First-principles data

r2SCAN+U gives BrI₆U₂ (space group P1, No. 1) an in-plane effective mass of holes of 19 m₀, a hole density-of-states effective mass of 5.3 m₀, an effective density of states in the valence band at 300 K of 3.1e+20 per cm³, an E(VB) − E(VB−1) in the spin channel of the valence-band maximum of 0.32 eV and an absolute VBM↑–VBM↓ separation of 1.05 eV.
r2SCAN+U+rVV10 gives F₄NiSn (space group C2, No. 5) an in-plane effective mass of holes of 1.1 m₀, a hole density-of-states effective mass of 2.7 m₀, an effective density of states in the valence band at 300 K of 1.1e+20 per cm³, an E(VB) − E(VB−1) in the spin channel of the valence-band maximum of 1.03 eV and an absolute VBM↑–VBM↓ separation of 0.02 eV.